Simulation summary

With r2SCAN meta-GGA, we obtain for TaP2O7 [Pa-3] an E_f of -2.47 eV atom⁻¹.